Crystal  Space group  Functional  Result
Au2Zn  P63/mmc  r2SCAN meta-GGA  mean atomic volume 16 Å³ per atom
Ba5Sn6O15  P-3m1  r2SCAN+rVV10  computed Kane energy EP of the lowest direct interband transition 2.09 eV